DFT results

intermetallic Y4RuNi3 (space group P4/mmm, no. 123)
functional: GGA-PBEsol
conventional cell volume (8 atoms): 149.1 Å³

intermetallic Ba2Rh5Ga4 (space group Fmmm, no. 69)
functional: r²SCAN
conventional cell volume (Z = 4): 871.6 Å³

sodium tin selenide (Na4SnSe4) (space group P-421c, no. 114)
functional: PET-MAD-S 1.6 (machine-learned potential)
volume of the unit cell: 486.2 Å³
number of atoms in the cell: 18

TaF4 (space group I4/mmm)
functional: vdW-DF3-opt1
cell volume V (10 atoms): 127.7 Å³

lithium nickel hydride (Li2NiH5) (space group Cmcm, no. 63)
functional: r²SCAN
conventional cell volume (32 atoms): 254.7 Å³

Sr3HfFe2O9 (space group P-3m1)
functional: GGA-PBEsol
unit cell volume (Z = 1): 177.1 Å³
volume per atom: 11.81 Å³

HfTe2 (space group P-3m1)
functional: r²SCAN+rVV10
volume of the unit cell: 92.67 Å³
number of atoms in the cell: 3
volume per atom: 30.89 Å³

intermetallic Zr2Ta2NbRu (space group C2/m, no. 12)
functional: r²SCAN
unit cell volume: 231.4 Å³
number of formula units Z: 2

MoWS3Se (space group P3m1, no. 156)
functional: rev-vdW-DF2
unit cell volume: 111.2 Å³
number of formula units Z: 1

radium magnesium selenide (RaMg2Se3) (space group Immm, no. 71)
functional: HSE06
cell volume: 326.2 Å³
number of atoms in the cell: 12

magnesium tin oxide (MgSnO3) (space group Cmcm, no. 63)
functional: MACE-MPA-0+D3(BJ) (machine-learned potential)
unit cell volume: 218.5 Å³
number of formula units Z: 4

cesium rubidium neptunium bromide (Cs2RbNpBr6) (space group P21/c, no. 14)
functional: r²SCAN+U
cell volume: 875.0 Å³
number of formula units Z: 2

LaScPt2 (space group Amm2)
functional: BEEF-vdW
volume of the conventional unit cell: 181.4 Å³
number of formula units Z: 2
volume per atom: 22.68 Å³

nickel scandium nitride (NiSc5N4) (space group P63/mmc, no. 194)
functional: r²SCAN
conventional cell volume (Z = 2): 249.6 Å³

nickel boride (Ni4B3) (space group C2/c, no. 15)
functional: GGA-PBE
conventional cell volume: 239.4 Å³
number of formula units Z: 4

NbMo2CN2 (space group P3m1, no. 156)
functional: optB86b-vdW
volume of the unit cell: 62.71 Å³
number of atoms in the cell: 6
volume per atom: 10.45 Å³